First-principles data

Formula	Space group	Method	Result
rhombohedral Nb2O3	R-3	r²SCAN	heat capacity at constant volume (50 K) 8.0 J/(mol K); heat capacity at constant volume (100 K) 32.5 J/(mol K); heat capacity at constant volume (200 K) 75.0 J/(mol K); heat capacity at constant volume (298 K) 96.0 J/(mol K); heat capacity at constant volume (600 K) 116.0 J/(mol K); heat capacity at constant volume (1000 K) 121.5 J/(mol K)
triclinic Al11Cr4	P-1	r²SCAN	ΔE_hull 78 meV per atom; cohesion energy 3.69 eV atom⁻¹; DOS at the Fermi level 0.33 per eV per atom; γ_band 11.7 mJ/(mol K²); D_calc 3.77 g/cm³